Simulation summary

* Sc₂TaSn₂B₄ [P6̄m2, No. 187]: r2SCAN meta-GGA conventional cell volume 126.4 Å³, number of formula units Z 1
* ordered In₀.₆Al₀.₄As₀.₂Sb₀.₈ [C2, No. 5]: HSE06 hybrid DFT unit cell volume 622.3 Å³, number of atoms in the cell 20, volume per atom 31.12 Å³
* Sc₂BiSe [P6₃/mmc, No. 194]: vdW-DF-cx cell volume V 183.2 Å³, number of formula units Z 2
* Ti₃NbSi₂Ge₂ [Pmmm, No. 47]: DFT-LDA cell volume V 118.6 Å³, number of formula units Z 1
* Ca₂ZrSnO₆ [Amm2, No. 38]: DFT (PBEsol) unit-cell volume (20 atoms) 273.0 Å³
* SnGe₃TeSe₃ [Pm, No. 6]: DFT-LDA volume of the conventional unit cell 192.1 Å³, number of formula units Z 1
* Y₂NS [R3̄m, No. 166]: r2SCAN meta-GGA cell volume V (hexagonal axes) 212.6 Å³, number of atoms in the cell 12
* La₄Ru₄Si₃Ge [I4mm, No. 107]: HISS cell volume V 522.0 Å³, number of formula units Z 2